DFT results

According to r2SCAN+rVV10 and r2SCAN, orthorhombic Au2SnS3 in Cmc2_1 has a frequency of the strongest IR mode of 349 cm⁻¹, an IIR of the strongest band of 303 km/mol, an infrared intensity sum of 870 km/mol and a max. polar LO freq. of 389 cm⁻¹.
At the r2SCAN+U and HSE06 level, KCe(SO4)2·H2O in P21/c shows a frequency of the strongest IR mode of 1110 cm⁻¹, an IIR of the strongest band of 1347 km/mol, an infrared intensity sum of 10205 km/mol and a max. polar LO freq. of 3580 cm⁻¹.